We ran r²SCAN on GaPdSr [Pnma, No. 62] and found that its unit cell volume (12 atoms) is 268.0 Å³.

When Ca$_{4}$P$_{2}$ClI [R$\bar{3}$m, No. 166] is calculated with PET-MAD-S 1.6 (machine-learned potential), the unit cell volume (hexagonal axes) is 664.3 Å³ and the number of formula units Z is 3.

When HfZrTi2Si4 [Pm] is calculated with SevenNet-0 (machine-learned potential), the unit cell volume is 130.3 Å³ and the number of formula units Z is 1.

We ran PET-OMat-S (machine-learned potential) on LiTaOsPb [F-43m] and found that its unit cell volume (16 atoms) is 268.2 Å³.

When NbYbO$_{4}$ [I4$_{1}$/amd, No. 141] is calculated with PET-OMat-S (machine-learned potential), the unit cell volume is 346.3 Å³ and the number of formula units Z is 4.

When Tc$_{2}$Np [I4$_{1}$/amd, No. 141] is calculated with r²SCAN, the unit cell volume (Z = 4) is 217.4 Å³.

We ran MACE-MPA-0 (machine-learned potential) on Mg$_{3}$Ir$_{4}$Fe [P4/mmm, No. 123] and found that its unit cell volume (8 atoms) is 117.1 Å³.

We ran GGA-PBEsol on ZrWTe8 [P422] and found that its unit cell volume (Z = 1) is 288.7 Å³.

We ran r²SCAN on Nb3GeN [Cmcm] and found that its unit cell volume (20 atoms) is 289.6 Å³.

We ran rSCAN on zinc-blende MgSe and found that its unit cell volume is 209.0 Å³ and its number of atoms in the cell is 8.

We ran PET-OMAD-S (machine-learned potential) on Zr$_{3}$HfSi$_{4}$ [Pm, No. 6] and found that its unit cell volume is 137.1 Å³ and its number of formula units Z is 1.

When CrFe2Ni [I-4m2] is calculated with r²SCAN, the unit cell volume (Z = 2) is 93.68 Å³.